Simulation summary

Si0.66Zr0.19La0.15O1.15N0.517 glass was studied in r2SCAN+rVV10 (remark: a learned potential made the glass; this method failed its lab check; its conductivities tend to be low), where its Allen-Feldman thermal conductivity at 600 K equals 0.961 W/(m·K). Within r2SCAN+rVV10, Hf0.54Mg0.38Sr0.08O1.405N0.09 glass (remark: a learned potential made the glass; this method failed its lab check; its conductivities tend to be low) is found to have an Allen-Feldman thermal conductivity at 100 K of 0.391 W/(m·K), an Allen-Feldman thermal conductivity at 150 K of 0.551 W/(m·K), an Allen-Feldman thermal conductivity at 200 K of 0.671 W/(m·K), an Allen-Feldman thermal conductivity at 250 K of 0.756 W/(m·K), an Allen-Feldman thermal conductivity at 400 K of 0.891 W/(m·K) and an Allen-Feldman thermal conductivity at 500 K of 0.931 W/(m·K). amorphous Si81Ba19 oxynitride with 77% N was studied in r2SCAN+rVV10 (remark: a learned potential made the glass; this method failed its lab check; its conductivities tend to be low), where its Allen-Feldman thermal conductivity at 100 K equals 0.327 W/(m·K), its Allen-Feldman thermal conductivity at 150 K equals 0.503 W/(m·K), its Allen-Feldman thermal conductivity at 200 K equals 0.637 W/(m·K), its Allen-Feldman thermal conductivity at 250 K equals 0.737 W/(m·K), its Allen-Feldman thermal conductivity at 400 K equals 0.916 W/(m·K) and its Allen-Feldman thermal conductivity at 500 K equals 0.979 W/(m·K). Within r2SCAN+rVV10, 72.6TiO2–27.4Nb2O5 glass (mol%) (remark: a learned potential made the glass; this method failed its lab check; its conductivities tend to be low) is found to have an Allen-Feldman thermal conductivity at 600 K of 1.14 W/(m·K). Within r2SCAN+rVV10, Ge40Se39S21 glass (remark: a learned potential made the glass; this method failed its lab check; its conductivities tend to be low) is found to have an Allen-Feldman thermal conductivity at 100 K of 0.158 W/(m·K), an Allen-Feldman thermal conductivity at 150 K of 0.171 W/(m·K), an Allen-Feldman thermal conductivity at 200 K of 0.177 W/(m·K), an Allen-Feldman thermal conductivity at 250 K of 0.180 W/(m·K), an Allen-Feldman thermal conductivity at 400 K of 0.184 W/(m·K) and an Allen-Feldman thermal conductivity at 500 K of 0.185 W/(m·K). Within r2SCAN+rVV10, 37.7SnO2–18.2In2O3–32.5ZnO–11.7Ga2O3 glass (mol%) (remark: a learned potential made the glass; this method failed its lab check; its conductivities tend to be low) is found to have an Allen-Feldman thermal conductivity at 100 K of 0.443 W/(m·K), an Allen-Feldman thermal conductivity at 150 K of 0.585 W/(m·K), an Allen-Feldman thermal conductivity at 200 K of 0.683 W/(m·K), an Allen-Feldman thermal conductivity at 250 K of 0.751 W/(m·K), an Allen-Feldman thermal conductivity at 400 K of 0.855 W/(m·K) and an Allen-Feldman thermal conductivity at 500 K of 0.886 W/(m·K). Within r2SCAN+rVV10, 34.2Al2O3–38.9SiO2–26.8CaO glass (mol%) (remark: a learned potential made the glass; this method failed its lab check; its conductivities tend to be low) is found to have an Allen-Feldman thermal conductivity at 600 K of 1.20 W/(m·K). Sb40Se34Te26 glass was studied in r2SCAN+rVV10 (remark: a learned potential made the glass; this method failed its lab check; its conductivities tend to be low), where its Allen-Feldman thermal conductivity at 600 K equals 0.177 W/(m·K). Within r2SCAN+rVV10, 32.1Ta2O5–17.2Al2O3–26.9ZrO2–23.9HfO2 glass (mol%) (remark: a learned potential made the glass; this method failed its lab check; its conductivities tend to be low) is found to have an Allen-Feldman thermal conductivity at 100 K of 0.356 W/(m·K), an Allen-Feldman thermal conductivity at 150 K of 0.498 W/(m·K), an Allen-Feldman thermal conductivity at 200 K of 0.607 W/(m·K), an Allen-Feldman thermal conductivity at 250 K of 0.689 W/(m·K), an Allen-Feldman thermal conductivity at 400 K of 0.828 W/(m·K) and an Allen-Feldman thermal conductivity at 500 K of 0.874 W/(m·K). Hf0.77Si0.23O1.24N0.507 glass was studied in r2SCAN+rVV10 (remark: a learned potential made the glass; this method failed its lab check; its conductivities tend to be low), where its Allen-Feldman thermal conductivity at 600 K equals 0.870 W/(m·K). amorphous Ge20Ag19Te61 was studied in r2SCAN+rVV10 (remark: a learned potential made the glass; this method failed its lab check; its conductivities tend to be low), where its Allen-Feldman thermal conductivity at 600 K equals 0.163 W/(m·K). Within r2SCAN+rVV10, amorphous Hf65La19Ti16 oxide (remark: a learned potential made the glass; this method failed its lab check; its conductivities tend to be low) is found to have an Allen-Feldman thermal conductivity at 100 K of 0.403 W/(m·K), an Allen-Feldman thermal conductivity at 150 K of 0.558 W/(m·K), an Allen-Feldman thermal conductivity at 200 K of 0.676 W/(m·K), an Allen-Feldman thermal conductivity at 250 K of 0.761 W/(m·K), an Allen-Feldman thermal conductivity at 400 K of 0.898 W/(m·K) and an Allen-Feldman thermal conductivity at 500 K of 0.940 W/(m·K). Within r2SCAN+rVV10, amorphous Hf69Lu24Zr7 oxide (remark: a learned potential made the glass; this method failed its lab check; its conductivities tend to be low) is found to have an Allen-Feldman thermal conductivity at 600 K of 0.926 W/(m·K). Within r2SCAN+rVV10, 28.3Al2O3–55.3GeO2–13.2SiO2–3.3Ga2O3 glass (mol%) (remark: a learned potential made the glass; this method failed its lab check; its conductivities tend to be low) is found to have an Allen-Feldman thermal conductivity at 100 K of 0.412 W/(m·K), an Allen-Feldman thermal conductivity at 150 K of 0.570 W/(m·K), an Allen-Feldman thermal conductivity at 200 K of 0.678 W/(m·K), an Allen-Feldman thermal conductivity at 250 K of 0.755 W/(m·K), an Allen-Feldman thermal conductivity at 400 K of 0.885 W/(m·K) and an Allen-Feldman thermal conductivity at 500 K of 0.928 W/(m·K). Within r2SCAN+rVV10, Si58H42 glass (1.776 g/cc) (remark: a learned potential made the glass; this method failed its lab check; its conductivities tend to be low) is found to have an Allen-Feldman thermal conductivity at 600 K of 0.481 W/(m·K). Within r2SCAN+rVV10, 44.2Ta2O5–45HfO2–10.9Al2O3 glass (mol%) (remark: a learned potential made the glass; this method failed its lab check; its conductivities tend to be low) is found to have an Allen-Feldman thermal conductivity at 600 K of 0.847 W/(m·K). Within r2SCAN+rVV10, 38.9Al2O3–31.9SiO2–29.2CaO glass (mol%) (remark: a learned potential made the glass; this method failed its lab check; its conductivities tend to be low) is found to have an Allen-Feldman thermal conductivity at 600 K of 1.23 W/(m·K). amorphous Ge32Te60Se8 was studied in r2SCAN+rVV10 (remark: a learned potential made the glass; this method failed its lab check; its conductivities tend to be low), where its Allen-Feldman thermal conductivity at 100 K equals 0.125 W/(m·K), its Allen-Feldman thermal conductivity at 150 K equals 0.130 W/(m·K), its Allen-Feldman thermal conductivity at 200 K equals 0.132 W/(m·K), its Allen-Feldman thermal conductivity at 250 K equals 0.133 W/(m·K), its Allen-Feldman thermal conductivity at 400 K equals 0.134 W/(m·K) and its Allen-Feldman thermal conductivity at 500 K equals 0.134 W/(m·K). Within r2SCAN+rVV10, Ge20Sb14Se66 glass (remark: a learned potential made the glass; this method failed its lab check; its conductivities tend to be low) is found to have an Allen-Feldman thermal conductivity at 100 K of 0.127 W/(m·K), an Allen-Feldman thermal conductivity at 150 K of 0.135 W/(m·K), an Allen-Feldman thermal conductivity at 200 K of 0.139 W/(m·K), an Allen-Feldman thermal conductivity at 250 K of 0.140 W/(m·K), an Allen-Feldman thermal conductivity at 400 K of 0.143 W/(m·K) and an Allen-Feldman thermal conductivity at 500 K of 0.143 W/(m·K). Within r2SCAN+rVV10, 27.4Ga2O3–38.2GeO2–34.4ZnO glass (mol%) (remark: a learned potential made the glass; this method failed its lab check; its conductivities tend to be low) is found to have an Allen-Feldman thermal conductivity at 100 K of 0.454 W/(m·K), an Allen-Feldman thermal conductivity at 150 K of 0.591 W/(m·K), an Allen-Feldman thermal conductivity at 200 K of 0.679 W/(m·K), an Allen-Feldman thermal conductivity at 250 K of 0.739 W/(m·K), an Allen-Feldman thermal conductivity at 400 K of 0.833 W/(m·K) and an Allen-Feldman thermal conductivity at 500 K of 0.863 W/(m·K). Si0.81La0.14Al0.05O0.655N0.833 glass was studied in r2SCAN+rVV10 (remark: a learned potential made the glass; this method failed its lab check; its conductivities tend to be low), where its Allen-Feldman thermal conductivity at 100 K equals 0.388 W/(m·K), its Allen-Feldman thermal conductivity at 150 K equals 0.601 W/(m·K), its Allen-Feldman thermal conductivity at 200 K equals 0.761 W/(m·K), its Allen-Feldman thermal conductivity at 250 K equals 0.880 W/(m·K), its Allen-Feldman thermal conductivity at 400 K equals 1.09 W/(m·K) and its Allen-Feldman thermal conductivity at 500 K equals 1.17 W/(m·K). Within r2SCAN+rVV10, Ti33.33O66.67 glass (remark: a learned potential made the glass; this method failed its lab check; its conductivities tend to be low) is found to have an Allen-Feldman thermal conductivity at 600 K of 1.47 W/(m·K). Within r2SCAN+rVV10, 76.5TiO2–23.5Bi2O3 glass (mol%) (remark: a learned potential made the glass; this method failed its lab check; its conductivities tend to be low) is found to have an Allen-Feldman thermal conductivity at 100 K of 0.369 W/(m·K), an Allen-Feldman thermal conductivity at 150 K of 0.534 W/(m·K), an Allen-Feldman thermal conductivity at 200 K of 0.657 W/(m·K), an Allen-Feldman thermal conductivity at 250 K of 0.745 W/(m·K), an Allen-Feldman thermal conductivity at 400 K of 0.888 W/(m·K) and an Allen-Feldman thermal conductivity at 500 K of 0.933 W/(m·K). Within r2SCAN+rVV10, Ge22Sb22Se34Te22 glass (remark: a learned potential made the glass; this method failed its lab check; its conductivities tend to be low) is found to have an Allen-Feldman thermal conductivity at 600 K of 0.157 W/(m·K). Within r2SCAN+rVV10, amorphous Ta59Sc23Ti13La5 oxide (remark: a learned potential made the glass; this method failed its lab check; its conductivities tend to be low) is found to have an Allen-Feldman thermal conductivity at 600 K of 0.928 W/(m·K). amorphous Zn41In28Sn24W7 oxide was studied in r2SCAN+rVV10 (remark: a learned potential made the glass; this method failed its lab check; its conductivities tend to be low), where its Allen-Feldman thermal conductivity at 100 K equals 0.415 W/(m·K), its Allen-Feldman thermal conductivity at 150 K equals 0.537 W/(m·K), its Allen-Feldman thermal conductivity at 200 K equals 0.621 W/(m·K), its Allen-Feldman thermal conductivity at 250 K equals 0.678 W/(m·K), its Allen-Feldman thermal conductivity at 400 K equals 0.765 W/(m·K) and its Allen-Feldman thermal conductivity at 500 K equals 0.791 W/(m·K). Within r2SCAN+rVV10, Ge12Sb11Te72Se5 glass (remark: a learned potential made the glass; this method failed its lab check; its conductivities tend to be low) is found to have an Allen-Feldman thermal conductivity at 600 K of 0.140 W/(m·K). amorphous Al77Ge13B10 oxide was studied in r2SCAN+rVV10 (remark: a learned potential made the glass; this method failed its lab check; its conductivities tend to be low), where its Allen-Feldman thermal conductivity at 100 K equals 0.504 W/(m·K), its Allen-Feldman thermal conductivity at 150 K equals 0.788 W/(m·K), its Allen-Feldman thermal conductivity at 200 K equals 1.01 W/(m·K), its Allen-Feldman thermal conductivity at 250 K equals 1.17 W/(m·K), its Allen-Feldman thermal conductivity at 400 K equals 1.44 W/(m·K) and its Allen-Feldman thermal conductivity at 500 K equals 1.53 W/(m·K). Within r2SCAN+rVV10, Sb37S63 glass (remark: a learned potential made the glass; this method failed its lab check; its conductivities tend to be low) is found to have an Allen-Feldman thermal conductivity at 600 K of 0.216 W/(m·K). Si glass (2.262 g/cc) was studied in r2SCAN+rVV10 (remark: a learned potential made the glass; this method failed its lab check; its conductivities tend to be low), where its Allen-Feldman thermal conductivity at 600 K equals 0.937 W/(m·K). amorphous Sn74Zn17Ge9 oxide was studied in r2SCAN+rVV10 (remark: a learned potential made the glass; this method failed its lab check; its conductivities tend to be low), where its Allen-Feldman thermal conductivity at 100 K equals 0.424 W/(m·K), its Allen-Feldman thermal conductivity at 150 K equals 0.564 W/(m·K), its Allen-Feldman thermal conductivity at 200 K equals 0.661 W/(m·K), its Allen-Feldman thermal conductivity at 250 K equals 0.729 W/(m·K), its Allen-Feldman thermal conductivity at 400 K equals 0.836 W/(m·K) and its Allen-Feldman thermal conductivity at 500 K equals 0.869 W/(m·K). Within r2SCAN+rVV10, amorphous Sn54Zn23Zr14W9 oxide (remark: a learned potential made the glass; this method failed its lab check; its conductivities tend to be low) is found to have an Allen-Feldman thermal conductivity at 100 K of 0.412 W/(m·K), an Allen-Feldman thermal conductivity at 150 K of 0.552 W/(m·K), an Allen-Feldman thermal conductivity at 200 K of 0.650 W/(m·K), an Allen-Feldman thermal conductivity at 250 K of 0.718 W/(m·K), an Allen-Feldman thermal conductivity at 400 K of 0.825 W/(m·K) and an Allen-Feldman thermal conductivity at 500 K of 0.858 W/(m·K).